DFT results

When 1T-ZrSe2 (space group P-3m1) is calculated with r²SCAN+rVV10 shifted to the HSE06 gap, the calculated blueshift of the absorption onset from the bandgap is 0.89 eV, the threshold energy for direct absorption of 10 per micrometer is 1.97 eV, the direct optical absorption coefficient α at λ = 589 nm is 21 per μm and the maximum theoretical PV efficiency for a 0.5-micrometer-thick absorber (direct absorption only) is 10.9 %.

We ran r²SCAN, for the best-conducting or the mean polarisation on Nb1 O6 Ru1 Sr2 (space group #87) and found that its energy of the first plasmon for the polarisation of highest conductivity or averaged over polarisations is 0.89 eV.

We ran r²SCAN with HSE06's shift on melt-quenched amorphous As₂₂Se₁₂Te₆₆ (remark: a learned potential made the glass) and found that its index of refraction at 1550 nm is 4.481.

We ran r²SCAN+U on F6 Hg2 Tl1 U1 (space group #225) and found that its energy above the convex hull is 86 meV/atom and its density is 6.70 g/cc.

We ran r2SCAN on Al7 Au3 Ca1 (space group #167) and found that its mean Bader basin volume V_Bader of Ca is 13.4 Å3, its mean Bader basin volume V_Bader of Au is 36.9 Å3 and its mean Bader basin volume V_Bader of Al is 10.7 Å3.

We ran r2SCAN on Au3 Mg2 Pd4 (space group #12) and found that its ΔH_f is -0.47 eV per atom.

When KBiHf2O6 (space group R3) is calculated with revTPSS (remark: doubtful), the m_e* is 0.59 m₀.

We ran r2SCAN on a Ba4 Ca1 Mg1(101) slab (space group #123) (Ba-terminated, with CaMg beneath) and found that its WF is 2.53 eV.

When substitutional N on the O site (N_O) in Ba1 O7 Si2 Zn2 (space group #63) (site 8g at 0.19 0.97 0.25) is calculated with DD-RSH-CAM, the (0/1+) donor level above the valence band is 1.72 eV, the (0/1+) donor level below the conduction band is 5.94 eV, the (1−/0) acceptor level above the valence band is 4.28 eV and the (1−/0) acceptor level below the conduction band is 3.37 eV.

We ran r2SCAN on Au3 Ba4 Ge5 (space group #187) and found that its calculated band gap with SOC is 0.00 eV.

When Co3 Mn1 Ti4 (space group #123) is calculated with r2SCAN, the reflectance (λ = 450 nm) is 56 %, the reflectance (λ = 550 nm) is 53 %, the reflectance (λ = 633 nm) is 53 % and the reflectance (λ = 650 nm) is 53 %.

We ran r2SCAN on O6 Pt1 Rh1 Sr2 (space group #12) and found that its principal component of the electric field gradient at the strontium site is 6.15 ×10²¹ V/m², its EFG asymmetry parameter η at the Sr site is 1, its magnitude of e²qQ/h at the Sr site is 45.4 MHz, its highest Sr NQR frequency is 6.91 MHz, its principal component of the electric field gradient at the rhodium site is -12.8 ×10²¹ V/m² and its EFG asymmetry parameter η at the Rh site is 0.21.